Computed values

Q: What does r²SCAN+rVV10 give for Pt5S4 (space group #14)?
A: The bulk modulus is 173 GPa.

Q: What does r²SCAN+rVV10 give for CsGaSe3 (space group P21/c)?
A: The bulk modulus is 15 GPa.

Task: estimate the r2SCAN result for H8O8PtSr2 (space group #14).
Answer: bulk modulus 59 GPa

Task: estimate the r2SCAN result for Ba5O11Ru2 (space group #15).
Answer: bulk modulus 92 GPa

Task: estimate the r2SCAN result for AuFe2Pt (space group #47).
Answer: bulk modulus 179 GPa

Q: What does r2SCAN give for TbCr4Al8 (space group I4/mmm)?
A: The bulk modulus is 98 GPa.

Q: What does rVV10 give for Mo3Te8V (space group #25)?
A: The bulk modulus is 38 GPa.

Task: estimate the r²SCAN+rVV10 result for Sb2TeCl (space group R-3m).
Answer: bulk modulus 24 GPa

Q: What does HSE06 give for Pt3V (space group #194) (remark: doubtful: the run may have ended in a false, metastable or unconverged electronic or spin state)?
A: The bulk modulus is 213 GPa.

Task: estimate the PET-MAD-S 1.6 (machine-learned potential) result for CdCs2GeTe4 (space group #121).
Answer: bulk modulus 17 GPa

Task: estimate the r2SCAN result for Ca2Ge3Ir4Mg (space group #115).
Answer: bulk modulus 138 GPa

Q: What does PBEsol give for MgSTe4Zn4 (space group #119)?
A: The bulk modulus is 52 GPa.